- Pt2Mo-type MoNi$_{2}$: GGA-PBEsol lowest q = 0 optical phonon frequency ν$_{opt}$ (minus sign if imaginary) 161.4 1/cm
- Pb$_{3}$CdSe$_{2}$Te$_{2}$ [R3m], on the lattice of Hg3CdSe2Te2: r²SCAN lowest q = 0 optical phonon frequency ν$_{opt}$ (minus sign if imaginary) -40.63 1/cm
- InSiP [R3m]: PET-OMat-S (machine-learned potential) lowest q = 0 optical phonon frequency ν$_{opt}$ (minus sign if imaginary) 50.27 1/cm
- CaMgPd$_{2}$O$_{6}$ [Amm2]: r2SCAN+D3(BJ) lowest q = 0 optical phonon frequency ν$_{opt}$ (minus sign if imaginary) 123.0 1/cm, mean high-frequency relative permittivity 8.280, polarization-averaged long-wavelength refractive index 2.877
- Au$_{2}$C [P6$_{3}$/mmc]: r²SCAN lowest q = 0 optical phonon frequency ν$_{opt}$ (minus sign if imaginary) -39.46 1/cm
- YRh$_{2}$Sn [I4/mmm], +4.5% shear strain between [110] and [001]: HSE lowest q = 0 optical phonon frequency ν$_{opt}$ (minus sign if imaginary) 116.1 1/cm
- K2TlAsCl6 [R3], -0.8% biaxial strain in the (11-20) plane: GGA-PBEsol lowest q = 0 optical phonon frequency ν$_{opt}$ (minus sign if imaginary) 49.11 1/cm
- Mg$_{4}$Se$_{3}$Te [Cm], +0.5% uniaxial strain along [010]: r²SCAN lowest q = 0 optical phonon frequency ν$_{opt}$ (minus sign if imaginary) 51.30 1/cm, mean high-frequency relative permittivity 4.460, polarization-averaged long-wavelength refractive index 2.112
- Y$_{3}$PdAg$_{2}$ [P4/mmm]: GGA-PBEsol lowest q = 0 optical phonon frequency ν$_{opt}$ (minus sign if imaginary) 59.83 1/cm, e-ph resistivity at room temperature (I ∥ ab) 19.91 μΩ cm, c-axis resistivity due to electron-phonon scattering at room temperature 22.93 μΩ cm, λ$_{e}$-ph 0.438, electron mean free path at room temperature 5.632 nm
- YHBr$_{2}$ [P6$_{3}$/mmc]: PET-MAD-S 1.6+D3(BJ) (machine-learned potential) lowest q = 0 optical phonon frequency ν$_{opt}$ (minus sign if imaginary) 19.49 1/cm
- SrLiSb [P$\bar{6}$m2], on the lattice of SrLiBi: optB88-vdW lowest q = 0 optical phonon frequency ν$_{opt}$ (minus sign if imaginary) 71.34 1/cm
- InGa$_{2}$P$_{2}$As [I$\bar{4}$m2]: BEEF-vdW lowest q = 0 optical phonon frequency ν$_{opt}$ (minus sign if imaginary) 75.42 1/cm
- Nb$_{7}$Pt [P4/mmm]: HSE lowest q = 0 optical phonon frequency ν$_{opt}$ (minus sign if imaginary) 99.64 1/cm
- Mg$_{3}$Hg$_{2}$O$_{5}$ [Immm]: GGA-PBEsol lowest q = 0 optical phonon frequency ν$_{opt}$ (minus sign if imaginary) 41.83 1/cm
- WNbRuNi [Pmmm]: HSE lowest q = 0 optical phonon frequency ν$_{opt}$ (minus sign if imaginary) 106.7 1/cm
- hexagonal gallium nitride, +2% biaxial strain in the (10-10) plane: r²SCAN lowest q = 0 optical phonon frequency ν$_{opt}$ (minus sign if imaginary) 141.5 1/cm, mean high-frequency relative permittivity 5.582, polarization-averaged long-wavelength refractive index 2.362 [lab value: unstrained GaN (hexagonal, P63mc): refractive index = 2.33 (at 1240 nm, at 1 eV); unstrained GaN (wurtzite, P63mc): electronic permittivity = 5.2 (averaged over three Cartesian directions)]
- barium carbide [C2/m], on the lattice of CaC2: vdW-DF3-opt1 (remark: doubtful: a control may not isolate what it is meant to, or may not be quite as described) lowest q = 0 optical phonon frequency ν$_{opt}$ (minus sign if imaginary) 45.83 1/cm
- Nb$_{4}$N$_{5}$ [I4/m], +0.8% biaxial strain in the (001) plane: r²SCAN lowest q = 0 optical phonon frequency ν$_{opt}$ (minus sign if imaginary) 113.0 1/cm
- HfTiZn2 [P4mm], on the lattice of HfTiAg2: HSE (remark: doubtful: differences from other cells or methods may come from unequal k-meshes, smearings or other settings) lowest q = 0 optical phonon frequency ν$_{opt}$ (minus sign if imaginary) 108.0 1/cm
- BaAu$_{2}$PbTe$_{4}$ [I222]: r²SCAN lowest q = 0 optical phonon frequency ν$_{opt}$ (minus sign if imaginary) 18.72 1/cm
- InAl$_{3}$Ga$_{3}$P$_{4}$Sb$_{3}$ [Cm]: HSE lowest q = 0 optical phonon frequency ν$_{opt}$ (minus sign if imaginary) 43.19 1/cm
- PdNiAuIn [Pmmm], -2% biaxial strain in the (001) plane: HSE03 lowest q = 0 optical phonon frequency ν$_{opt}$ (minus sign if imaginary) 89.42 1/cm
- InGa$_{4}$PSb$_{4}$ [R3m]: r²SCAN lowest q = 0 optical phonon frequency ν$_{opt}$ (minus sign if imaginary) 31.64 1/cm
- Rb$_{2}$YScSe$_{4}$ [P2/m], -1.2% uniaxial strain along [001]: r²SCAN lowest q = 0 optical phonon frequency ν$_{opt}$ (minus sign if imaginary) 59.48 1/cm, mean high-frequency relative permittivity 5.313, polarization-averaged long-wavelength refractive index 2.305